DFT results

formula  symmetry  theory  lowest optical phonon at the zone centre (negative if imaginary) [cm⁻¹]
Pt2AgRu  P3m1, #156  DFT (r2SCAN)  38.03